First-principles data

With PBEsol, we obtain for Si₃C (space group P31m) a conventional cell volume (12 atoms) of 176.1 Å³.
Calculations on FeB-type hafnium monosilicide with vdW-DF2 yield a volume of the conventional unit cell (8 atoms) of 144.0 Å³ and a volume per atom of 18.00 Å³.
With r2SCAN, we obtain for ZrMgLa₂O₆ (space group R3̄) a cell volume V (hexagonal axes, 30 atoms) of 395.7 Å³.
Calculations on MnP-type nickel monosilicide (space group Pnma) with r2SCAN yield a conventional cell volume of 95.12 Å³ and a number of formula units Z of 4.